Calculations on BaCo2Sn2 [I4/mmm] with DFT-PBEsol (remark: another spin order may be lower) yield a magnetic moment of 0.83 μB/formula unit. Calculations on Ba5In3 [P4/ncc] with DFT (r2SCAN) yield a magnetic moment of 0.70 μB/formula unit. With DFT (r2SCAN), we obtain for PbPd2O4 [I41/a] a magnetic moment of 0.00 μB/formula unit. With DFT (LDA), we obtain for Ni2In-type MnNiGe (remark: other calculations of this phase find no net moment) a magnetic moment of 2.67 μB/formula unit. Calculations on LiMgCl3 [Cmc21] with DFT-PBE yield a magnetic moment of 0.00 μB/formula unit. Calculations on RbCu2PaS4 [Ama2] with DFT (r2SCAN) yield a magnetic moment of 0.00 μB/formula unit. With DFT-PBEsol, we obtain for ScNiAs [F-43m] a magnetic moment of 0.00 μB/formula unit. With DFT (r2SCAN), we obtain for PdBe5 [F-43m] a magnetic moment of 0.00 μB/formula unit. Calculations on Ti5Pt4Au [P4/mmm] with DFT (r2SCAN) yield a magnetic moment of 0.00 μB/formula unit. Calculations on ScTi2Se6 [C2/m] with r2SCAN+rVV10 yield a magnetic moment of 0.00 μB/formula unit. With DFT (r2SCAN), we obtain for Ho3Mg2N4 [R-3m] (remark: 4f moments left out) a magnetic moment of 0.00 μB/formula unit. Calculations on Heusler TiCo2Al [Fm-3m] with DFT (LDA) yield a magnetic moment of 0.73 μB/formula unit. With DFT (r2SCAN), we obtain for Pb6Sn3S10 [I-4m2] a magnetic moment of 0.00 μB/formula unit. Calculations on Mn2Au4Pd3 [C2/m] with HSE03 (remark: not the ground state) yield a magnetic moment of 9.39 μB/formula unit. With DFT (r2SCAN), we obtain for Hf4Cd2O [C2/m] a magnetic moment of 0.00 μB/formula unit. Calculations on Sr6AlIr2O12 [C2/m] with DFT (r2SCAN) yield a magnetic moment of 3.00 μB/formula unit. Calculations on Li2EuGeS4 [I-42m] with revPBE (remark: in its own antiferromagnetic order) yield a magnetic moment of 0.00 μB/formula unit. Calculations on CoPt2Cu [R3m] with r2SCAN+rVV10 (remark: another spin order may be lower) yield a magnetic moment of 2.35 μB/formula unit. With DFT (r2SCAN), we obtain for Sr4MnBi3O [P4/nmm] a magnetic moment of 0.00 μB/formula unit. Calculations on Cr2GeO5 [P-1] with r2SCAN+U yield a magnetic moment of 0.00 μB/formula unit. Calculations on nickel metavanadate (NiV2O6) [C2/m] with r2SCAN+U (remark: the magnetic order is undecided) yield a magnetic moment of 2.00 μB/formula unit. With hybrid DFT (HSE06), we obtain for LiZnAlSb2 [P-4m2] a magnetic moment of 0.00 μB/formula unit. Calculations on TaW2B4 [Immm] with DFT-PBEsol yield a magnetic moment of 0.00 μB/formula unit. With r2SCAN+rVV10, we obtain for germanium ditelluride (GeTe2) [P21/c] a magnetic moment of 0.00 μB/formula unit. Calculations on HoOs2Sn2 [I4/mmm] with DFT-PBEsol (remark: another spin order may be lower) yield a magnetic moment of 3.58 μB/formula unit. With DFT-PBEsol, we obtain for Fe2Mn [I4/mmm] (remark: doubtful; other calculations of this phase find no net moment) a magnetic moment of 2.08 μB/formula unit. With r2SCAN+rVV10, we obtain for PtGaTaTe5 [P-3m1] (remark: the magnetic order is undecided) a magnetic moment of 0.00 μB/formula unit. Calculations on wolframite-type ScNbO4 [P2/c] with r2SCANh yield a magnetic moment of 0.00 μB/formula unit. With DFT (r2SCAN), we obtain for Li6Er(BO3)3 [P21/c] (remark: 4f moments left out) a magnetic moment of 0.00 μB/formula unit. With r2SCAN+U, we obtain for Mn(BF4)F [C2/c] a magnetic moment of 0.00 μB/formula unit. With DFT (r2SCAN), we obtain for RbNaCu2F6 [P4/mmm] a magnetic moment of 2.0 μB/formula unit. With DFT (r2SCAN), we obtain for Ba8Sr2AgAu3O16 [P-4m2] a magnetic moment of 0.00 μB/formula unit.